{"formula": "zinc monoxide", "sg": "P42/mnm, No. 136", "case": "temperature: 300", "xc": "Boltzmann equation in PET-MAD, on a structure that the potential relaxed and DFT didn't", "relative weight of the Wigner coherence term in κ_lat at room temperature (BTE with an ML interatomic potential) [%]": 1.00, "τ_4ph⁻¹/τ_tot⁻¹ for heat-carrying phonons at room temperature (machine-learned potential, Boltzmann equation) [%]": 12.0, "thermal-conductivity-weighted median phonon mean free path at room temperature from the BTE with a machine-learning interatomic potential [nm]": 106.4, "κ_lat (a axis, 300 K, MLIP-BTE) [W/m-K]": 26.05, "MLIP-based phonon thermal conductivity in the b direction at room temperature from Boltzmann transport theory [W/m-K]": 26.05, "lattice thermal conductivity κL in the c direction at room temperature from the phonon BTE with a machine learning interatomic potential [W/m-K]": 33.30, "observed": "ZnO (P63mc): thermal conductivity 54 W/(m K) (single crystal, along c, 300 K); ZnO (wurtzite, P63mc): thermal conductivity 60 W/(m K) (in the basal plane)"}
{"formula": "strontium magnesium diphosphate", "sg": "P21/c, No. 14", "xc": "DFT-r2SCAN", "root-mean-square displacement of phosphorus atoms along a at 298 K [Å]": 0.072, "b-axis RMS displacement of P at 298 K [Å]": 0.070, "rms displacement of P along c at 298 K [Å]": 0.071, "root-mean-square displacement of oxygen atoms along a at 298 K [Å]": 0.099, "b-axis RMS displacement of O at 298 K [Å]": 0.092, "rms displacement of O along c at 298 K [Å]": 0.096}
{"formula": "Mg2HfSnO6", "sg": "R3, No. 146", "xc": "DFT-r2SCAN", "remark": "signs depend on the cell's orientation", "second-order nonlinear coefficient d33 [pm/V]": -3.67, "second-order nonlinear coefficient d22 [pm/V]": 1.60, "second-order nonlinear coefficient d31 [pm/V]": 0.73, "second-order nonlinear coefficient d11 [pm/V]": -0.42}
{"formula": "film of orthorhombic CrB(010) on orthorhombic BaI2(100)", "xc": "r2SCAN+rVV10", "smallest cross-interface atomic separation [Å]": 2.65, "interfacial dipole energy [eV]": -0.41}
{"formula": "RbTi2O4", "sg": "C2/m, No. 12", "xc": "DFT-r2SCAN", "cell volume per atom [A^3/atom]": 13.0}
{"formula": "Ru2I3Br3", "sg": "Pm", "case": "99Ru Mössbauer spectrum", "xc": "r2SCAN+rVV10", "Ru isomer shift relative to Ru metal [mm/s]": -0.68, "nuclear quadrupole coupling constant of ruthenium [mm/s]": 1.13, "EFG tensor eigenvalue Vzz for Ru [×10²¹ V/m²]": 14.6, "EFG asymmetry (Ru)": 0.29}
{"formula": "YMoO3", "sg": "Pnma, No. 62", "xc": "r2SCAN+U", "net magnetization [T]": 0.00, "lowest energy among non-FM spin configurations, referenced to FM [meV per magnetic atom]": -59}
{"formula": "KNaIrF6", "sg": "P312, No. 149", "xc": "DFT-r2SCAN", "potassium 3p occupation number per atom": 6.0, "centroid of the occupied K 3p PDOS (E_VBM = 0) [eV]": -11.81, "iridium 5d occupation number per atom": 6.4, "centroid of the occupied Ir 5d PDOS (E_VBM = 0) [eV]": -3.30, "fluorine 2p occupation number per atom": 5.6, "centroid of the occupied F 2p PDOS (E_VBM = 0) [eV]": -4.47}